monoclinic Sb$_2$S$_3$ [C2/m, #12] by r2SCAN with spin–orbit coupling → valence spin splitting 0.00 meV, valence spin splitting coefficient α 0.00 eV Å, conduction spin splitting 0.00 meV, conduction spin splitting coefficient α 0.00 eV Å
orthorhombic C$_4$H$_5$N$_3$ [Cmc2$_1$, #36] by r2SCAN with spin–orbit coupling → valence spin splitting 1 meV, conduction spin splitting 0.00 meV
Sb3O4F [Cc] by r2SCAN with spin–orbit coupling → valence spin splitting 0.00 meV, conduction spin splitting 84 meV, conduction spin splitting coefficient α 0.60 eV Å
triclinic RuGe$_4$P$_4$ [P1, #1] by r2SCAN with spin–orbit coupling → valence spin splitting 0.00 meV, valence spin splitting coefficient α 0.06 eV Å, conduction spin splitting 0.00 meV, conduction spin splitting coefficient α 0.11 eV Å
monoclinic Cs$_4$AgAuP$_2$ [C2/m, #12] by r2SCAN with spin–orbit coupling → valence spin splitting 0.00 meV, valence spin splitting coefficient α 0.00 eV Å, conduction spin splitting 0.00 meV, conduction spin splitting coefficient α 0.00 eV Å
monoclinic SbP$_5$O$_{15}$ [P2$_1$/m, #11] by r2SCAN with spin–orbit coupling → valence spin splitting 0.00 meV, valence spin splitting coefficient α 0.00 eV Å, conduction spin splitting 0.00 meV, conduction spin splitting coefficient α 0.00 eV Å
monoclinic RbIn$_5$S$_8$ [C2/m, #12] by r2SCAN with spin–orbit coupling → valence spin splitting 0.00 meV, valence spin splitting coefficient α 0.00 eV Å, conduction spin splitting 0.00 meV, conduction spin splitting coefficient α 0.00 eV Å
La(SH)2Br [P21/m] by r2SCAN with spin–orbit coupling → valence spin splitting 0.00 meV, valence spin splitting coefficient α 0.00 eV Å, conduction spin splitting 0.00 meV, conduction spin splitting coefficient α 0.00 eV Å
CsSF5 [P21/m] by r2SCAN with spin–orbit coupling → valence spin splitting 0.00 meV, valence spin splitting coefficient α 0.00 eV Å, conduction spin splitting 0.00 meV, conduction spin splitting coefficient α 0.00 eV Å
tetragonal Tl$_2$CdSiS$_4$ [I$\bar{4}$2m, #121] by r2SCAN with spin–orbit coupling → valence spin splitting 0.00 meV, conduction spin splitting 5 meV, conduction spin splitting coefficient α 0.16 eV Å
orthorhombic CsRbSbF$_5$ [Cmcm, #63] by r2SCAN with spin–orbit coupling → valence spin splitting 0.00 meV, valence spin splitting coefficient α 0.00 eV Å, conduction spin splitting 0.00 meV, conduction spin splitting coefficient α 0.00 eV Å
tetragonal RbAgF$_4$ [I4/mcm, #140] by r2SCAN with spin–orbit coupling → valence spin splitting 0.00 meV, valence spin splitting coefficient α 0.00 eV Å, conduction spin splitting 0.00 meV, conduction spin splitting coefficient α 0.00 eV Å
orthorhombic BaB$_4$Se$_7$ [Pmn2$_1$, #31] by r2SCAN with spin–orbit coupling → valence spin splitting 0.00 meV, valence spin splitting coefficient α 0.06 eV Å, conduction spin splitting 7 meV
monoclinic CdSiAsP [Cc, #9] by r2SCAN with spin–orbit coupling → valence spin splitting 7 meV, valence spin splitting coefficient α 0.23 eV Å, conduction spin splitting 0.00 meV, conduction spin splitting coefficient α 0.10 eV Å
trigonal RbGa(SeO$_4$)$_2$ [P$\bar{3}$, #147] by r2SCAN with spin–orbit coupling → valence spin splitting 0.00 meV, valence spin splitting coefficient α 0.00 eV Å, conduction spin splitting 0.00 meV, conduction spin splitting coefficient α 0.00 eV Å
LaCuHf2N4 [Cmcm] by r2SCAN with spin–orbit coupling → valence spin splitting 0.00 meV, valence spin splitting coefficient α 0.00 eV Å, conduction spin splitting 0.00 meV, conduction spin splitting coefficient α 0.00 eV Å
orthorhombic Ca$_7$GeN$_6$ [Pbcn, #60] by r2SCAN with spin–orbit coupling → valence spin splitting 0.00 meV, valence spin splitting coefficient α 0.00 eV Å, conduction spin splitting 0.00 meV, conduction spin splitting coefficient α 0.00 eV Å
orthorhombic Al$_{10}$Si$_2$O$_{19}$ [Cmc2$_1$, #36] by r2SCAN with spin–orbit coupling → valence spin splitting 2 meV, conduction spin splitting 0.00 meV
hexagonal Li$_3$Ir$_2$H$_9$ [P6$_3$/mmc, #194] by r2SCAN with spin–orbit coupling → valence spin splitting 0.00 meV, valence spin splitting coefficient α 0.00 eV Å, conduction spin splitting 0.00 meV, conduction spin splitting coefficient α 0.00 eV Å
monoclinic HgC$_4$N$_2$H$_4$Br$_2$ [C2/m, #12] by r2SCAN with spin–orbit coupling → valence spin splitting 0.00 meV, valence spin splitting coefficient α 0.00 eV Å, conduction spin splitting 0.00 meV, conduction spin splitting coefficient α 0.00 eV Å
orthorhombic KVO$_2$(IO$_3$)$_2$·H$_2$O [P2$_1$2$_1$2$_1$, #19] by r2SCAN with spin–orbit coupling → valence spin splitting 5 meV, valence spin splitting coefficient α 0.08 eV Å, conduction spin splitting 9 meV
tetragonal SrSnF$_4$ [P4/mmm, #123] by r2SCAN with spin–orbit coupling → valence spin splitting 0.00 meV, valence spin splitting coefficient α 0.00 eV Å, conduction spin splitting 0.00 meV, conduction spin splitting coefficient α 0.00 eV Å
C5H5F5O2Zn [P-1] by r2SCAN with spin–orbit coupling → valence spin splitting 0.00 meV, valence spin splitting coefficient α 0.00 eV Å, conduction spin splitting 0.00 meV, conduction spin splitting coefficient α 0.00 eV Å
tetragonal RbNa$_2$CuS$_2$ [I4/mmm, #139] by r2SCAN with spin–orbit coupling → valence spin splitting 0.00 meV, valence spin splitting coefficient α 0.00 eV Å, conduction spin splitting 0.00 meV, conduction spin splitting coefficient α 0.00 eV Å